SrSbSe₂F (No. 129) was studied in HSE06 with spin-orbit coupling, where its signed inversion gap at the HSE06 level (positive if normal, negative if inverted) equals 4.12 eV, its Eg (HSE06+SOC) equals 0.08 eV and its topological energy gap from the HSE06 hybrid functional equals 0.00 eV.